First-principles data

According to r2SCAN, La3Pd2Pt [Cmmm] has a plasma frequency of 4.73 eV, a rms Fermi velocity of 5.30 ×10⁵ m/s, a resistivity times mean free path of 12.3 ×10⁻¹⁶ Ω m², a lowest plasma frequency of 4.58 eV, a highest plasma frequency of 4.94 eV and a resistivity times mean free path along best axis of 11.6 ×10⁻¹⁶ Ω m². According to r2SCAN, AuSbAs2 [R3m] has a plasma frequency of 8.94 eV, a rms Fermi velocity of 12.9 ×10⁵ m/s, a resistivity times mean free path of 8.42 ×10⁻¹⁶ Ω m², a lowest plasma frequency of 8.93 eV, a highest plasma frequency of 8.97 eV and a resistivity times mean free path along best axis of 8.30 ×10⁻¹⁶ Ω m². At the r2SCAN level, Ca3Pd4Ga4 [I-43m] shows a plasma frequency of 3.14 eV, a rms Fermi velocity of 5.80 ×10⁵ m/s and a resistivity times mean free path of 30.3 ×10⁻¹⁶ Ω m². At the r2SCAN level, Ca2Rh3CuGe4 [P-4m2] shows a plasma frequency of 4.34 eV, a rms Fermi velocity of 4.79 ×10⁵ m/s, a resistivity times mean free path of 13.2 ×10⁻¹⁶ Ω m², a lowest plasma frequency of 2.99 eV, a highest plasma frequency of 4.88 eV and a resistivity times mean free path along best axis of 10.4 ×10⁻¹⁶ Ω m².